Computed values

| Compound | Symmetry | System | Functional | Remark | Result | experimental value |
|---|---|---|---|---|---|---|
| Fe12La | #139 | - | r²SCAN | - | magnetic moment at the La site -0.38 μ_B | - |
| Ti6C3O2N | C2/m | - | r²SCAN | - | absorption cross section per particle volume (C_abs/V) for a small sphere immersed in water, 400 to 700 nm 26 μm²/μm³; absorption cross section per particle volume (C_abs/V) for a small sphere immersed in water, 700 to 1350 nm 5.9 μm²/μm³ | - |
| W2CuYO8 | #2 | - | r²SCAN | - | effective electron mass at 37° to the b* axis 1.1 m_0; effective electron mass at 20° to the c direction 1.5 m_0; electron effective mass m* along a direction tilted 7° from the reciprocal axis a* 6.3 m_0 | - |
| PdF4 | #43 | 600 K | r²SCAN | - | cubic-to-harmonic force ratio in percent at classical thermal displacements 24; Γ_4ph as a percentage of Γ_total for heat-carrying phonons 25; coherences' conductivity κ_C as a percentage of total lattice thermal conductivity 17 | - |
| La2Au3As3 | P63/mcm | - | r2SCAN+rVV10 | - | CIE 1976 lightness 76; colour parameter a* 0.00; CIE b* 7; CIELAB chroma 7 | - |
| IrCoZr2Sb2 | #6 | - | HSE | - | computed band gap 1.4 eV | - |
| AuC2N3 | #63 | - | TASK | - | electron band mass 0.30 m_0 | - |
| Zn5PdRh2Mg2 | #127 | - | r²SCAN | - | mean atomic volume 15 Å³/atom | - |
| Co2SiP4O14 | #15 | 600 K | r2SCAN+U | - | 50% thermal conductivity accumulation frequency at 100 nm grain size 70 cm⁻¹; 90% thermal conductivity accumulation frequency at 100 nm grain size 539 cm⁻¹ | - |
| GdFe(CN)6·4H2O | #63 | - | r2SCAN+rVV10 | - | H 1s PDOS per atom integrated over occupied states 0.4; occupied H 1s band center relative to the valence band maximum -7.47 eV | - |
| Pd2Si | #157 | - | r2SCAN+SOC | - | average DOS within approximately ±0.4 eV of the Fermi level 0.202 states/eV per atom | - |
| A15 Mo3Ga | Pm-3n | Ga and Mo on each other's sites, charge: 0 | r²SCAN | - | formation energy of a pair of neighbouring anti-site defects 2.64 eV | - |
| HfZrO4 | Pc | Y on Hf's site next to Y on Hf's site, an ordered alloy | HSE | the host may rearrange around Y_Hf–Y_Hf(+1) | μ_spin(q = +1) 1 μ_B | - |
| CuAg2AsSe4 | #82 | - | r2SCAN+SOC | The undoped crystal's own electrons and holes change the coefficient by 10 μV/K or more up to 10¹⁹ per cm³ at 300 K, up to 10²⁰ at 600 K and up to 10²⁰ at 900 K, and the second set's often at heavier doping and lower temperature too. Those values, of which some even have their sign reversed, hang on the gap, and on giving electrons and holes the same relaxation time. r2SCAN can close a real gap. HSE06 gives these bands a gap of 0.41 eV | 300 K conductivity-to-relaxation-time ratio (undoped) 0.74 ×10¹⁸ per Ω m s; 600 K conductivity-to-relaxation-time ratio (undoped) 2.7 ×10¹⁸ per Ω m s; 900 K conductivity-to-relaxation-time ratio (undoped) 6.1 ×10¹⁸ per Ω m s | - |
| cuspidine (Ca4Si2O7F2) | - | Vac_{Si}, site multiplicity 4, Wyckoff letter e, coordinates 0.23 0.19 0.63 | r2SCAN with HSE06 band edges | - | no. of unpaired e⁻ (charge +3) 1; no. of unpaired e⁻ (charge +2) 0.00; no. of unpaired e⁻ (charge +1) 1; no. of unpaired e⁻ (charge 0) 0.00; no. of unpaired e⁻ (charge -2) 0.00; no. of unpaired e⁻ (charge -4) 0.00 | - |
| In3GaN4 | Cm | In vacancy, site 2a at 0 0 0 | HSE | further charges may be stable | ε(3+/2+) − E_v 0.92 eV; E_c − ε(3+/2+) 0.10 eV; ε(2+/+) − E_v 0.92 eV; E_c − ε(2+/+) 0.10 eV; ε(+/0) − E_v 1.02 eV; E_c − ε(+/0) 0.00 eV | - |
| CmI2Br | #12 | - | r2SCAN+rVV10 | - | electron density-of-states effective mass 20 m_0; electron effective density of states (Nc) at 300 K 2.3e+21 cm^-3; spacing of the two lowest conduction bands in the spin channel of the CBM 0.02 eV; valence-band hole effective mass 1.3 m_0; in-plane hole mass 1.7 m_0; effective hole mass for density of states calculations 1.5 m_0 | - |
| Sr2Pd2In | Immm | - | r²SCAN | - | CIE 1976 lightness 78; colour parameter a* -1; CIE b* 10; CIELAB chroma 10 | - |
| AlP/GaP on AlP(001) | - | - | HSE06+SOC | - | electron barrier from AlP into GaP 0.533 eV; hole barrier from AlP into GaP -0.634 eV; computed band gap E_g of AlP 2.250 eV; computed band gap E_g of GaP 2.149 eV | the interface of AlP with GaP (zincblende): valence band offset = 0.55 eV (GaP's edge is the higher) |
| Ge2Sb2Se5 | R3m | - | TASK | - | computed band gap 0.3 eV | - |
| GaPt6Ba2Si | #166 | - | r²SCAN | - | Ba 5p PDOS per atom integrated over occupied states 6.0; barium 5p band centre (filled states only, Fermi level at zero) -13.60 eV; Pt 5d PDOS per atom integrated over occupied states 9.1; platinum 5d band centre (filled states only, Fermi level at zero) -3.27 eV; Ga 4s PDOS per atom integrated over occupied states 1.3; gallium 4s band centre (filled states only, Fermi level at zero) -7.39 eV | - |
| MnCaP2O7 | #2 | (100) facet, O-terminated, with O beneath | r2SCAN+U | - | energy of occupied surface states above the valence band maximum 0.56 eV; direction-averaged surface stress (tensile positive) 0.6 N/m | - |
| gittinsite (ZrCaSi2O7) | - | N_{O}, Wyck. 2b, frac. coords. 0 0.23 0.5 | HSE | - | ε(+/0) − E_v 1.29 eV; E_c − ε(+/0) 5.30 eV; ε(0/−) − E_v 2.47 eV; E_c − ε(0/−) 4.12 eV | - |
| GeSb4Se4 | #166 | - | r2SCAN+rVV10 | - | B_0 32 GPa | - |
| InYBa2Se5 | #4 | Bi_{Se} (next to 1 Y), 1 of 20 replaced | GGA-PBEsol | - | computed energy gap between occupied and unoccupied states 0.043 eV | - |
| LiNa2RbF4 | #63 | - | r2SCAN shifted to the HSE06 gap | - | refractive index n (λ → ∞) 1.38; optical permittivity ε_opt 1.90; RI at 589 nm 1.38; long-wavelength refractive-index anisotropy 0.005; birefringence at 589 nm 0.005; constringence 100 | - |
| BaZnC2O6 | #148 | mobile electrons | r2SCAN+SOC | - | Seebeck coefficient α for a doping density of 1e+18/cm³ at 300 K -471 uV/K; Seebeck coefficient α for a doping density of 1e+19/cm³ at 300 K -276 uV/K; Seebeck coefficient α for a doping density of 1e+20/cm³ at 300 K -108 uV/K; Seebeck coefficient α for a doping density of 1e+21/cm³ at 300 K -28 uV/K | - |
| Zn4Se3S | #215 | S_{Zn} | DD-RSH-CAM | - | ZPL (h⁺ capture at q = -1) 2.08 eV; lattice reorganization energy λ (h⁺ capture, initial q = -1) 1.40 eV; PL band maximum ħω_max for radiative capture of a VBM hole in charge state -1 0.68 eV; emission linewidth at 300 K for hole capture by the -1 charge state 0.64 eV | - |
| hexagonal HgO | - | - | HSE06+D3 | - | computed band gap 2.7 eV | HgO (montroydite, Pnma): band gap = 1.9 eV |
| TlGeBrF2 | #11 | - | r2SCAN+rVV10 | - | hole effective mass at 11° from the a axis 0.48 m_0; hole effective mass at 11 degrees from the direction perpendicular to the ab plane 1.3 m_0; m_h* along b 1.7 m_0 | - |
| crednerite MnCuO2 | - | - | spin-polarised G0W0 from HSE06 (with PBEsol+U's spin-orbit coupling added) | - | splitting between majority- and minority-spin CBMs (HSE06-based G0W0, SOC included) 0.00 eV; QP band gap E_g (G0W0/HSE06, with SOC) 2.06 eV; E(lowest empty d) − E_CBM (G₀W₀/HSE06 + SOC) 0.00 eV | - |
| CaCoGa6 | P4/mmm | - | r²SCAN | - | ħω_p (intraband, unscreened) 5.21 eV; lowest principal unscreened plasma frequency 4.61 eV; lowest volume plasmon energy E_p 14.29 eV; percentage of solar radiation absorbed by an opaque slab 38 %; T_lum (film thickness 10 nm) 19 %; bandwidth of hyperbolic dispersion 0.00 eV | - |